r2SCAN meta-GGA run on NiAu4Zn5 (space group P4/mmm) finished: imaginary part of the interband dielectric function at 3 eV = 10, imaginary part of the interband dielectric function at 5 eV = 4.8